| Formula | Space group | Functional | Result |
|---|---|---|---|
| rhombohedral hafnium nitride Hf6N | R-3, No. 148 | DFT-r2SCAN | cell volume V (hexagonal axes) 411.0 Å³; number of atoms in the cell 21 |
| triclinic Ba2CrMnO14P4 | P1, No. 1 | DFT-r2SCAN | cell volume V (22 atoms) 290.7 Å³ |
| Na3LiS4 | Amm2 | DFT-r2SCAN | cell volume V 398.9 Å³; number of formula units Z 2 |
| orthorhombic indium gallium aluminum phosphide InGa2AlP4 | Amm2, No. 38 | PET-OMat-S (machine-learned potential) | cell volume V 355.3 Å³; number of formula units Z 2 |
| tetragonal ordered LiTa0.5Nb0.5O2 | I-4m2, No. 119 | DFT-r2SCAN | cell volume V 148.0 Å³; number of atoms in the cell 16 |
| tetragonal strontium europium fluoride SrEuF4 | P4/mmm, No. 123 | DFT-r2SCAN | cell volume V (6 atoms) 97.50 Å³ |
| Ir2GeSi | P21/m | DFT-PBEsol | cell volume V (8 atoms) 118.1 Å³; volume per atom 14.77 Å³ |
| cubic ZrRhPdAl intermetallic | F-43m, No. 216 | DFT-r2SCAN | cell volume V 257.7 Å³; number of atoms in the cell 16 |
| tetragonal titanium molybdenum carbide TiMoC | I-4m2, No. 119 | DFT-PBEsol | cell volume V 151.7 Å³; number of atoms in the cell 12 |
| rhombohedral yttrium lutetium aluminum oxide YLuAl2O6 | R3, No. 146 | MACE-MPA-0 (machine-learned potential) | cell volume V (hexagonal axes) 341.7 Å³; number of atoms in the cell 30 |
| monoclinic As2KTe | P2_1/m, No. 11 | r2SCANh | cell volume V 525.4 Å³; number of atoms in the cell 16 |
| orthorhombic barium erbium copper oxide BaEr2CuO5 | Immm, No. 71 | DFT-r2SCAN | cell volume V 243.0 Å³; number of atoms in the cell 18; volume per atom 13.50 Å³ |